Simulation summary

hexagonal diamond elemental silicon (space group P63/mmc, #194), (10-11) surface plane; r2SCAN meta-GGA; surface energy γ: 1.6 J/m^2; vs experiment: Si (Fd-3m): surface energy 1.24 J/m² (single crystal, solid-vapour)
rhombohedral Mg3Ag4Al (space group R-3m, #166); r2SCAN meta-GGA (remark: metallic, and in good metals electrons carry most of the heat); bulk/shear modulus ratio: 2.26; longitudinal wave speed c_L: 4.49 km s⁻¹; transverse wave speed c_T: 2.37 km s⁻¹; average sound speed v_avg: 2.65 km s⁻¹; T_D: 304 K; κ_min: 0.76 W m-1 K-1